{"formula": "GeAsTe", "sg": "Pnna", "case": "at 300 K", "xc": "r2SCAN+rVV10", "frequency at which the normalised accumulated lattice thermal conductivity for 100 nm crystallites reaches 50% [cm^-1]": 36, "frequency at which the normalised accumulated lattice thermal conductivity for 100 nm crystallites reaches 90% [cm^-1]": 101}
{"formula": "Sr3AlSb3", "sg": "Cmce", "case": "at 600 K", "xc": "r2SCAN+rVV10", "frequency at which the normalised accumulated lattice thermal conductivity for 100 nm crystallites reaches 50% [cm^-1]": 36, "frequency at which the normalised accumulated lattice thermal conductivity for 100 nm crystallites reaches 90% [cm^-1]": 86}
{"formula": "EuPS3", "sg": "P21/c", "case": "at 300 K", "xc": "r2SCAN meta-GGA", "frequency at which the normalised accumulated lattice thermal conductivity for 100 nm crystallites reaches 50% [cm^-1]": 35, "frequency at which the normalised accumulated lattice thermal conductivity for 100 nm crystallites reaches 90% [cm^-1]": 65}
{"formula": "GaAs", "sg": "P42/mnm", "case": "at 300 K", "xc": "r2SCAN+rVV10", "frequency at which the normalised accumulated lattice thermal conductivity for 100 nm crystallites reaches 50% [cm^-1]": 74, "frequency at which the normalised accumulated lattice thermal conductivity for 100 nm crystallites reaches 90% [cm^-1]": 162}
{"formula": "CuMnTe4O10", "sg": "P42/nbc", "case": "at 300 K", "xc": "r2SCAN+U", "frequency at which the normalised accumulated lattice thermal conductivity for 100 nm crystallites reaches 50% [cm^-1]": 44, "frequency at which the normalised accumulated lattice thermal conductivity for 100 nm crystallites reaches 90% [cm^-1]": 244}
{"formula": "Ca2V3O8", "sg": "C2/m", "case": "at 600 K", "xc": "r2SCAN+U", "frequency at which the normalised accumulated lattice thermal conductivity for 100 nm crystallites reaches 50% [cm^-1]": 85, "frequency at which the normalised accumulated lattice thermal conductivity for 100 nm crystallites reaches 90% [cm^-1]": 266}
{"formula": "PbHfS3", "sg": "Pnma", "case": "at 300 K", "xc": "r2SCAN+rVV10", "frequency at which the normalised accumulated lattice thermal conductivity for 100 nm crystallites reaches 50% [cm^-1]": 50, "frequency at which the normalised accumulated lattice thermal conductivity for 100 nm crystallites reaches 90% [cm^-1]": 129}
{"formula": "Ba2SrSeO6", "sg": "Fm-3m", "case": "at 600 K", "xc": "r2SCAN meta-GGA", "frequency at which the normalised accumulated lattice thermal conductivity for 100 nm crystallites reaches 50% [cm^-1]": 92, "frequency at which the normalised accumulated lattice thermal conductivity for 100 nm crystallites reaches 90% [cm^-1]": 322}
{"formula": "Sr2YCu2AlO7", "sg": "Ima2", "case": "at 600 K", "xc": "r2SCAN meta-GGA", "frequency at which the normalised accumulated lattice thermal conductivity for 100 nm crystallites reaches 50% [cm^-1]": 91, "frequency at which the normalised accumulated lattice thermal conductivity for 100 nm crystallites reaches 90% [cm^-1]": 534}
{"formula": "A7 P", "sg": "R-3m", "case": "at 300 K", "xc": "r2SCAN+rVV10", "frequency at which the normalised accumulated lattice thermal conductivity for 100 nm crystallites reaches 50% [cm^-1]": 157, "frequency at which the normalised accumulated lattice thermal conductivity for 100 nm crystallites reaches 90% [cm^-1]": 309}
{"formula": "erbium oxyselenide (Er2O2Se)", "sg": "P-3m1", "case": "at 600 K", "xc": "r2SCAN meta-GGA", "frequency at which the normalised accumulated lattice thermal conductivity for 100 nm crystallites reaches 50% [cm^-1]": 92, "frequency at which the normalised accumulated lattice thermal conductivity for 100 nm crystallites reaches 90% [cm^-1]": 154}
{"formula": "Sc4N2Se3", "sg": "C2/m", "case": "at 300 K", "xc": "r2SCAN meta-GGA", "frequency at which the normalised accumulated lattice thermal conductivity for 100 nm crystallites reaches 50% [cm^-1]": 109, "frequency at which the normalised accumulated lattice thermal conductivity for 100 nm crystallites reaches 90% [cm^-1]": 274}
{"formula": "lithium monophosphide (LiP)", "sg": "P21/c", "case": "at 300 K", "xc": "r2SCAN meta-GGA", "frequency at which the normalised accumulated lattice thermal conductivity for 100 nm crystallites reaches 50% [cm^-1]": 79, "frequency at which the normalised accumulated lattice thermal conductivity for 100 nm crystallites reaches 90% [cm^-1]": 178}
{"formula": "SbO2F", "sg": "Cc", "case": "at 300 K", "xc": "r2SCAN meta-GGA", "frequency at which the normalised accumulated lattice thermal conductivity for 100 nm crystallites reaches 50% [cm^-1]": 93, "frequency at which the normalised accumulated lattice thermal conductivity for 100 nm crystallites reaches 90% [cm^-1]": 159}
{"formula": "BiZn2O2(PO4)", "sg": "Pnma", "case": "at 300 K", "xc": "r2SCAN meta-GGA", "frequency at which the normalised accumulated lattice thermal conductivity for 100 nm crystallites reaches 50% [cm^-1]": 53, "frequency at which the normalised accumulated lattice thermal conductivity for 100 nm crystallites reaches 90% [cm^-1]": 364}
{"formula": "defect chalcopyrite mercury gallium telluride", "case": "at 300 K", "xc": "r2SCAN+rVV10", "frequency at which the normalised accumulated lattice thermal conductivity for 100 nm crystallites reaches 50% [cm^-1]": 29, "frequency at which the normalised accumulated lattice thermal conductivity for 100 nm crystallites reaches 90% [cm^-1]": 68}
{"formula": "Na2Pr4O2Cl9", "sg": "P21/m", "case": "at 300 K", "xc": "r2SCAN meta-GGA", "frequency at which the normalised accumulated lattice thermal conductivity for 100 nm crystallites reaches 50% [cm^-1]": 38, "frequency at which the normalised accumulated lattice thermal conductivity for 100 nm crystallites reaches 90% [cm^-1]": 412}
{"formula": "ZnPt3O6", "sg": "Cmmm", "case": "at 300 K", "xc": "r2SCAN meta-GGA", "frequency at which the normalised accumulated lattice thermal conductivity for 100 nm crystallites reaches 50% [cm^-1]": 110, "frequency at which the normalised accumulated lattice thermal conductivity for 100 nm crystallites reaches 90% [cm^-1]": 357}
{"formula": "BaZnOSe", "sg": "P3m1", "case": "at 300 K", "xc": "r2SCAN meta-GGA", "frequency at which the normalised accumulated lattice thermal conductivity for 100 nm crystallites reaches 50% [cm^-1]": 58, "frequency at which the normalised accumulated lattice thermal conductivity for 100 nm crystallites reaches 90% [cm^-1]": 140}
{"formula": "CuSnSbS4", "sg": "Imma", "case": "at 300 K", "xc": "r2SCAN meta-GGA", "frequency at which the normalised accumulated lattice thermal conductivity for 100 nm crystallites reaches 50% [cm^-1]": 43, "frequency at which the normalised accumulated lattice thermal conductivity for 100 nm crystallites reaches 90% [cm^-1]": 134}
{"formula": "Ti2Fe3Sb2", "sg": "R3m", "case": "at 300 K", "xc": "r2SCAN meta-GGA", "frequency at which the normalised accumulated lattice thermal conductivity for 100 nm crystallites reaches 50% [cm^-1]": 93, "frequency at which the normalised accumulated lattice thermal conductivity for 100 nm crystallites reaches 90% [cm^-1]": 204}
{"formula": "Mg2Al2Se4S", "sg": "P-3m1", "case": "at 600 K", "xc": "r2SCAN+rVV10", "frequency at which the normalised accumulated lattice thermal conductivity for 100 nm crystallites reaches 50% [cm^-1]": 80, "frequency at which the normalised accumulated lattice thermal conductivity for 100 nm crystallites reaches 90% [cm^-1]": 139}
{"formula": "BaTaF7", "sg": "P21/m", "case": "at 300 K", "xc": "r2SCAN meta-GGA", "frequency at which the normalised accumulated lattice thermal conductivity for 100 nm crystallites reaches 50% [cm^-1]": 53, "frequency at which the normalised accumulated lattice thermal conductivity for 100 nm crystallites reaches 90% [cm^-1]": 475}
{"formula": "LiTaO2", "sg": "P63/mmc", "case": "at 600 K", "xc": "r2SCAN meta-GGA", "frequency at which the normalised accumulated lattice thermal conductivity for 100 nm crystallites reaches 50% [cm^-1]": 165, "frequency at which the normalised accumulated lattice thermal conductivity for 100 nm crystallites reaches 90% [cm^-1]": 244}
{"formula": "Sm2ReO5", "sg": "P4/n", "case": "at 600 K", "xc": "r2SCAN meta-GGA", "frequency at which the normalised accumulated lattice thermal conductivity for 100 nm crystallites reaches 50% [cm^-1]": 55, "frequency at which the normalised accumulated lattice thermal conductivity for 100 nm crystallites reaches 90% [cm^-1]": 397}
{"formula": "LiCa4B3N6", "sg": "Im-3m", "case": "at 300 K", "xc": "r2SCAN meta-GGA", "frequency at which the normalised accumulated lattice thermal conductivity for 100 nm crystallites reaches 50% [cm^-1]": 126, "frequency at which the normalised accumulated lattice thermal conductivity for 100 nm crystallites reaches 90% [cm^-1]": 237}
{"formula": "Ga2TeS2", "sg": "Cc", "case": "at 600 K", "xc": "r2SCAN+rVV10", "frequency at which the normalised accumulated lattice thermal conductivity for 100 nm crystallites reaches 50% [cm^-1]": 40, "frequency at which the normalised accumulated lattice thermal conductivity for 100 nm crystallites reaches 90% [cm^-1]": 74}
{"formula": "SrPS4", "sg": "P-1", "case": "at 300 K", "xc": "r2SCAN+rVV10", "frequency at which the normalised accumulated lattice thermal conductivity for 100 nm crystallites reaches 50% [cm^-1]": 35, "frequency at which the normalised accumulated lattice thermal conductivity for 100 nm crystallites reaches 90% [cm^-1]": 147}
{"formula": "CdO", "sg": "P63/mmc", "case": "at 300 K", "xc": "r2SCAN meta-GGA", "frequency at which the normalised accumulated lattice thermal conductivity for 100 nm crystallites reaches 50% [cm^-1]": 70, "frequency at which the normalised accumulated lattice thermal conductivity for 100 nm crystallites reaches 90% [cm^-1]": 150}
{"formula": "NaMnCrF6", "sg": "P321", "case": "at 300 K", "xc": "r2SCAN+U", "frequency at which the normalised accumulated lattice thermal conductivity for 100 nm crystallites reaches 50% [cm^-1]": 48, "frequency at which the normalised accumulated lattice thermal conductivity for 100 nm crystallites reaches 90% [cm^-1]": 154}
{"formula": "Sr8RhSi2O14", "sg": "C2", "case": "at 300 K", "xc": "r2SCAN meta-GGA", "frequency at which the normalised accumulated lattice thermal conductivity for 100 nm crystallites reaches 50% [cm^-1]": 59, "frequency at which the normalised accumulated lattice thermal conductivity for 100 nm crystallites reaches 90% [cm^-1]": 492}
{"formula": "BaSr3Sn2", "sg": "Pmc21", "case": "at 300 K", "xc": "r2SCAN meta-GGA", "frequency at which the normalised accumulated lattice thermal conductivity for 100 nm crystallites reaches 50% [cm^-1]": 36, "frequency at which the normalised accumulated lattice thermal conductivity for 100 nm crystallites reaches 90% [cm^-1]": 87}